Computed values

Task: estimate the DFT (r2SCAN) result for RuSeS [Fdd2, #43].
Answer: volume 17 Å³ per atom

Q: What does DFT-PBEsol give for KLiZnTe2 [I-4m2, #119]?
A: The volume is 28 Å³ per atom.